DFT results

Formula	Space group	Method	Result
ordered InAs0.5Sb0.5	P-4m2	PBE	cell volume V 130.7 Å³; number of atoms in the cell 4
LiMg6FeO8	P4/mmm	MACE-MPA-0 (machine-learned potential)	cell volume V (Z = 1) 156.0 Å³
Ta2Co3Cu	R-3m	r2SCAN+rVV10	cell volume V (hexagonal axes) 224.4 Å³; number of formula units Z 3
Sr4La2Bi2Mg3NiTa4O24	P-1	r²SCAN	cell volume V (40 atoms) 509.2 Å³
ordered Ge0.75Si0.25O2	Immm	rigid-ion Morse (force field)	cell volume V 219.5 Å³; number of atoms in the cell 24
InGeSbO6	P312	r²SCAN	cell volume V (Z = 1) 102.0 Å³
CuAu-ordered GaSb0.5As0.5	-	PBE+D3(BJ)	cell volume V 104.3 Å³; number of atoms in the cell 4
Nb2La5O12	C2/m	MACE-MPA-0 (machine-learned potential)	cell volume V 597.8 Å³; number of atoms in the cell 38
Eu3AsSe2	Immm	r2SCAN+rVV10	cell volume V 333.0 Å³; number of formula units Z 2; volume per atom 27.75 Å³
CuC4N3	Ima2	rVV10	cell volume V (Z = 4) 447.5 Å³
Co4P4Te3Se	Pc	HSEsol	cell volume V (24 atoms) 376.9 Å³
Rb3Ge4	P-4	r²SCAN	cell volume V 2190 Å³; number of atoms in the cell 56
InZnAgTe3	Cm	r2SCAN+rVV10	cell volume V (Z = 2) 379.0 Å³
Na2AlGaSSe3	P1	r²SCAN	cell volume V (8 atoms) 201.8 Å³
Pb6Zn2Se3Te5	Amm2	SevenNet-0 (machine-learned potential)	cell volume V 1012 Å³; number of atoms in the cell 32
GaPtHf	P-6m2	HSE06	cell volume V 51.57 Å³; number of atoms in the cell 3
CSiO4	P321	MACE-MPA-0 (machine-learned potential)	cell volume V 140.7 Å³; number of atoms in the cell 12; volume per atom 11.73 Å³
Al3NiTi	P3m1	SevenNet-l3i5 (machine-learned potential)	cell volume V 79.93 Å³; number of formula units Z 1; volume per atom 15.99 Å³
VNa3O4	I-42m	r²SCAN	cell volume V (Z = 2) 235.5 Å³
BSiSbN4	R3	r²SCAN	cell volume V (hexagonal axes, Z = 3) 306.5 Å³
Ni4La2AsPN2	Amm2	PBEsol	cell volume V 275.5 Å³; number of atoms in the cell 20
Sn2Co2La2C	C2/m	r²SCAN	cell volume V (14 atoms) 289.9 Å³; volume per atom 20.71 Å³
Nb2Hf2C3	C2/m	PBEsol	cell volume V 184.0 Å³; number of formula units Z 2
Si-III	-	SCC-DFTB (tight binding)	cell volume V (16 atoms) 296.3 Å³; volume per atom 18.52 Å³
NiV6P	P3	r²SCAN	cell volume V (Z = 3) 296.3 Å³
TaCu3Se2S2	Cmm2	r²SCAN	cell volume V (Z = 2) 347.2 Å³; volume per atom 21.70 Å³
NaRuTeO6	P2/c	r2SCAN+rVV10	cell volume V 229.3 Å³; number of formula units Z 2
fcc Nb	-	GFN1-xTB (tight binding)	cell volume V 76.95 Å³; number of atoms in the cell 4
PbO	P63mc	r2SCAN+rVV10	cell volume V (Z = 4) 167.4 Å³
ZnCdMgO3	Imm2	PBEsol	cell volume V (Z = 2) 159.8 Å³; volume per atom 13.32 Å³
TaW	R-3m	PBE	cell volume V (hexagonal axes, 24 atoms) 409.3 Å³
K2Mg4SnSb2	I4/mmm	PBE	cell volume V 548.3 Å³; number of atoms in the cell 18